DFT-r2SCAN gives CuSn with 4/10 of the Cu sublattice occupied by Fe and 2/10 of the Sn sublattice by Al (remark: it fails the test of stability) a volume change on formation from the elements of -1.98 %, a formation enthalpy of 0.0606 eV/atom and a formation energy relative to competing phases of 0.1469 eV/atom.
DFT-r2SCAN predicts that Y2GaSn (Amm2) has a distance to the convex hull of 12 meV atom⁻¹, a cohesive energy of 4.41 eV/atom, a density of states at the Fermi level of 0.64 per eV per atom, an unrenormalized Sommerfeld coefficient γ0 of 6.08 mJ/(mol K²), a density of 5.91 g/cm^3 and a ΔEf with SOC of -0.827 eV/atom.
DFT-r2SCAN gives trigonal BaScPd2Ga2 (P-3m1) a distance to the convex hull of 5 meV atom⁻¹, a cohesive energy of 4.12 eV/atom, a density of states at the Fermi level of 0.70 per eV per atom, an unrenormalized Sommerfeld coefficient γ0 of 9.90 mJ/(mol K²) and a density of 6.67 g/cm^3.
PBEsol+DMFT gives tetragonal W2RuPt (I4/mmm) an electronic specific-heat coefficient γ of 4.484 mJ/(mol K²).